Simulation summary

LaN2PaTe [I4mm, No. 107], at 300 K
functional: r2SCAN
lattice thermal conductivity along the a axis: 11 W/m·K
κph ∥ b: 11 W/m·K
lattice thermal conductivity along the c axis: 2.1 W/m·K

CuEuO6Te [P-31c, No. 163], at 300 K
functional: r2SCAN
lattice thermal conductivity along the a axis: 9.7 W/m·K
κph ∥ b: 9.7 W/m·K
lattice thermal conductivity along the c axis: 8.3 W/m·K

K2Sn(OH)6 [R-3], at 300 K
functional: r2SCAN
lattice contribution to the thermal conductivity: 2.5 W/m·K
κ_lat without phonon-isotope scattering: 2.5 W/m·K
lattice contribution to the thermal conductivity with 100 nm grains: 2.1 W/m·K
phononic thermal diffusivity: 1.1 mm²/s
isochoric heat capacity Cv: 2.33 MJ/(m³ K)

AgN2P [I-42d, No. 122], at 300 K
functional: r2SCAN
lattice contribution to the thermal conductivity: 16 W/m·K
κ_lat without phonon-isotope scattering: 16 W/m·K
lattice contribution to the thermal conductivity with 100 nm grains: 8.0 W/m·K
phononic thermal diffusivity: 6.2 mm²/s
isochoric heat capacity Cv: 2.49 MJ/(m³ K)
specific-heat-weighted anharmonic phonon linewidth in percent of frequency: 1.5

SrZnV2O7 [P21/c], at 300 K
functional: r2SCAN
lattice thermal conductivity along the a axis: 1.8 W/m·K
κph ∥ b: 2.5 W/m·K
lattice thermal conductivity along the c axis: 1.8 W/m·K

Na2Zn2Si2O7 [Ama2], at 600 K
functional: r2SCAN
lattice contribution to the thermal conductivity: 1.5 W/m·K
κ_lat without phonon-isotope scattering: 1.5 W/m·K
lattice contribution to the thermal conductivity with 100 nm grains: 1.4 W/m·K
phononic thermal diffusivity: 0.50 mm²/s
isochoric heat capacity Cv: 3.02 MJ/(m³ K)
specific-heat-weighted anharmonic phonon linewidth in percent of frequency: 6.5

BiBrCdS2 [C2/m, No. 12], at 300 K
functional: r2SCAN
lattice contribution to the thermal conductivity: 0.97 W/m·K
κ_lat without phonon-isotope scattering: 0.97 W/m·K
lattice contribution to the thermal conductivity with 100 nm grains: 0.82 W/m·K
phononic thermal diffusivity: 0.62 mm²/s
isochoric heat capacity Cv: 1.55 MJ/(m³ K)
specific-heat-weighted anharmonic phonon linewidth in percent of frequency: 5.8

SiS2 (silicon(IV) sulfide) [Pna21, No. 33], at 600 K
functional: r2SCAN
lattice thermal conductivity along the a axis: 3.2 W/m·K
κph ∥ b: 2.6 W/m·K
lattice thermal conductivity along the c axis: 3.9 W/m·K

Ca2O6TaW [P21/c, No. 14], at 600 K
functional: r2SCAN+U
lattice contribution to the thermal conductivity: 3.2 W/m·K
κ_lat without phonon-isotope scattering: 3.2 W/m·K
lattice contribution to the thermal conductivity with 100 nm grains: 2.7 W/m·K
phononic thermal diffusivity: 1.0 mm²/s
isochoric heat capacity Cv: 3.16 MJ/(m³ K)
specific-heat-weighted anharmonic phonon linewidth in percent of frequency: 4.7

AlIr2O12Sr6 [C2/m, No. 12], at 600 K
functional: r2SCAN
lattice contribution to the thermal conductivity: 1.9 W/m·K
κ_lat without phonon-isotope scattering: 1.9 W/m·K
lattice contribution to the thermal conductivity with 100 nm grains: 1.6 W/m·K
phononic thermal diffusivity: 0.65 mm²/s
isochoric heat capacity Cv: 2.92 MJ/(m³ K)
specific-heat-weighted anharmonic phonon linewidth in percent of frequency: 6.6

InMoO4 [Cmmm, No. 65], at 300 K
functional: r2SCAN+U
lattice contribution to the thermal conductivity: 17 W/m·K
κ_lat without phonon-isotope scattering: 17 W/m·K
lattice contribution to the thermal conductivity with 100 nm grains: 12 W/m·K
phononic thermal diffusivity: 6.5 mm²/s
isochoric heat capacity Cv: 2.61 MJ/(m³ K)
specific-heat-weighted anharmonic phonon linewidth in percent of frequency: 2.3

zinc-blende ZnSe, at 300 K
functional: r2SCAN
lattice contribution to the thermal conductivity: 20 W/m·K
κ_lat without phonon-isotope scattering: 21 W/m·K
lattice contribution to the thermal conductivity with 100 nm grains: 8.8 W/m·K
phononic thermal diffusivity: 11 mm²/s
isochoric heat capacity Cv: 1.73 MJ/(m³ K)
specific-heat-weighted anharmonic phonon linewidth in percent of frequency: 0.96
lab value: thermal conductivity = 18 W/(m K) (300 K, CVD material)

AsLaO3 [P21/m, No. 11], at 300 K
functional: r2SCAN
lattice thermal conductivity along the a axis: 2.6 W/m·K
κph ∥ b: 2.1 W/m·K
lattice thermal conductivity along the c axis: 1.9 W/m·K

BaO10Sc2Si3 [P21/m, No. 11], at 300 K
functional: r2SCAN
lattice contribution to the thermal conductivity: 4.2 W/m·K
κ_lat without phonon-isotope scattering: 4.2 W/m·K
lattice contribution to the thermal conductivity with 100 nm grains: 3.0 W/m·K
phononic thermal diffusivity: 1.9 mm²/s
isochoric heat capacity Cv: 2.25 MJ/(m³ K)
specific-heat-weighted anharmonic phonon linewidth in percent of frequency: 1.6

V3S4 (trivanadium tetrasulfide) [P63/m, No. 176], at 600 K
functional: r2SCAN
lattice thermal conductivity along the a axis: 1.8 W/m·K
κph ∥ b: 1.8 W/m·K
lattice thermal conductivity along the c axis: 4.0 W/m·K

Cu2GeMnS2Te2 [C2, No. 5], at 300 K
functional: r2SCAN
lattice contribution to the thermal conductivity: 4.6 W/m·K
κ_lat without phonon-isotope scattering: 4.7 W/m·K
lattice contribution to the thermal conductivity with 100 nm grains: 2.2 W/m·K
phononic thermal diffusivity: 2.8 mm²/s
isochoric heat capacity Cv: 1.68 MJ/(m³ K)
specific-heat-weighted anharmonic phonon linewidth in percent of frequency: 2.4